With r²SCAN+U, we obtain for La2 O6 Sc1 V1 (space group P2<sub>1</sub>/c) a cell volume (20 atoms) of 255.0 Å³ and a volume per atom of 12.75 Å³.
With r²SCAN, we obtain for BaCo10As6 (space group Pnma) a cell volume of 997.6 Å³ and a number of atoms in the cell of 68.
With rev-vdW-DF2, we obtain for ordered W<sub>0.25</sub>Mo<sub>0.75</sub>Se<sub>2</sub> (space group P-6m2) a cell volume (12 atoms) of 251.0 Å³.
Calculations on Zn2Cd3S3Te2 (space group C2) with Stillinger-Weber (force field) yield a cell volume (20 atoms) of 519.5 Å³.
With r²SCAN, we obtain for Ag1 As1 Cu2 Se4 (space group P-42m) (remark: doubtful: it relaxed to a cell whose proportions differ from the given one's by over 8%) a cell volume of 173.9 Å³ and a number of atoms in the cell of 8.
With GGA-PBE, we obtain for skutterudite RhSb<sub>3</sub> a cell volume (32 atoms) of 823.7 Å³ and a volume per atom of 25.74 Å³.
With r²SCAN, we obtain for O9 Pr2 Y4 (space group Cm) a cell volume of 438.6 Å³, a number of atoms in the cell of 30 and a volume per atom of 14.62 Å³.
Calculations on Ga1 O4 P1 (space group I-4) with r²SCAN yield a cell volume of 178.3 Å³ and a number of atoms in the cell of 12.
Calculations on B2 O3 S3 Sr1 Zr1 (space group P1) with GGA-PBEsol yield a cell volume of 162.4 Å³ and a number of formula units Z of 1.
Calculations on Ba2 Cu1 O6 W1 (space group I4/mmm) with GGA-PBEsol yield a cell volume (20 atoms) of 264.8 Å³.
Calculations on Ir7 Rh1 (space group Fm-3m) with GGA-PBEsol yield a cell volume of 447.2 Å³, a number of formula units Z of 4 and a volume per atom of 13.98 Å³.
Calculations on Ag2 Se3 Ti1 (space group Imm2) with GGA-PBEsol yield a cell volume (Z = 2) of 299.3 Å³.
Calculations on Ba1 O3 (space group Aea2) with GGA-PBEsol yield a cell volume (16 atoms) of 261.8 Å³ and a volume per atom of 16.36 Å³.
With PBE+D3(BJ), we obtain for ordered GaSe<sub>0.5</sub>S<sub>0.5</sub> (space group P-6m2) a cell volume of 185.9 Å³ and a number of atoms in the cell of 8.
With MACE-MPA-0 (machine-learned potential), we obtain for Bi1 Br6 In1 Li2 (space group R-3) a cell volume (hexagonal axes) of 1033 Å³ and a number of formula units Z of 3.
With r²SCAN+rVV10, we obtain for C<sub>12</sub>H<sub>11</sub>ClN<sub>2</sub>O (space group P2<sub>1</sub>) a cell volume of 523.8 Å³ and a number of atoms in the cell of 54.